Simulation summary

- PdAg₂Au₂ (P1̄): r²SCAN average atomic basin volume of palladium from Bader analysis 16.3 Å³, average atomic basin volume of silver from Bader analysis 15.6 Å³, average atomic basin volume of gold from Bader analysis 18.4 Å³
- scandium sesquiselenide (P3̄1c): r²SCAN average atomic basin volume of scandium from Bader analysis 10.8 Å³, average atomic basin volume of selenium from Bader analysis 33.9 Å³
- CsCaBiCl₆ (P312): r2SCAN+rVV10 average atomic basin volume of cesium from Bader analysis 39.8 Å³, average atomic basin volume of calcium from Bader analysis 13.1 Å³, average atomic basin volume of bismuth from Bader analysis 20.4 Å³, average atomic basin volume of chlorine from Bader analysis 36.3 Å³
- thorium tetraboride (P4/mbm): r²SCAN average atomic basin volume of thorium from Bader analysis 19.5 Å³, average atomic basin volume of boron from Bader analysis 8.7 Å³